compound, space group, functional, remark, result, experimental value
rhombohedral NaAgMn2Br6, "R3, rhombohedral", r2SCAN+U+rVV10, -, E_above_hull 44 meV per atom; theoretical density 4.55 g/cm3, -
triclinic LiUVO6, "P-1, triclinic", r2SCAN, -, E_above_hull 0.0 meV per atom; cohesive energy per atom 6.06 eV per atom; theoretical density 4.51 g/cm3; SOC-corrected formation energy -2.884 eV per atom, -
rhombohedral Mg2Ga3CrS8, "R-3m, rhombohedral", r2SCAN, -, E_above_hull 93 meV per atom; cohesive energy per atom 3.82 eV per atom; theoretical density 3.47 g/cm3, -
cubic Rb2NaRuF6, "Fm-3m, cubic", r2SCAN, -, E_above_hull 0.0 meV per atom; cohesive energy per atom 4.07 eV per atom; theoretical density 4.42 g/cm3, -
weberite-type Sm3TaO7, "Cmcm, orthorhombic", r2SCAN, 4f levels left out, E_above_hull 0.0 meV per atom; theoretical density 8.03 g/cm3; SOC-corrected formation energy -3.633 eV per atom, -
Sr4Bi4Mn2Nb4O23, C2/m, r2SCAN+U, -, E_above_hull 35 meV per atom; theoretical density 6.82 g/cm3; SOC-corrected formation energy -2.524 eV per atom, -
monoclinic NaLi2BO3, "P2_1/c, monoclinic", r2SCAN, -, E_above_hull 0.0 meV per atom; cohesive energy per atom 5.05 eV per atom; theoretical density 2.36 g/cm3, "density 2.28 g/cm³ (single crystal, directly measured density)"
tetragonal AgPbInF6, "P4_2nm, tetragonal", r2SCAN, -, E_above_hull 48 meV per atom; cohesive energy per atom 3.82 eV per atom; theoretical density 5.82 g/cm3; SOC-corrected formation energy -2.293 eV per atom, -
rhombohedral LaGaO3, R-3c, r2SCAN, -, E_above_hull 0.0 meV per atom; cohesive energy per atom 6.02 eV per atom; theoretical density 7.23 g/cm3, "LaGaO3 (perovskite, Pnma): density 7.208 g/cm³ (from unit-cell volume)"
monoclinic K2PbCeBr8, "P2/m, monoclinic", r2SCAN+rVV10, -, E_above_hull 79 meV per atom; cohesive energy per atom 3.37 eV per atom; theoretical density 3.92 g/cm3; SOC-corrected formation energy -1.587 eV per atom, -
LiZrNiAl, F-43m, r2SCAN, -, E_above_hull 0.0 meV per atom; cohesive energy per atom 4.40 eV per atom; theoretical density 5.31 g/cm3, -
hexagonal CaAs, "P-62m, hexagonal", r2SCAN+rVV10, -, E_above_hull 0.0 meV per atom; cohesive energy per atom 3.93 eV per atom; theoretical density 3.67 g/cm3, -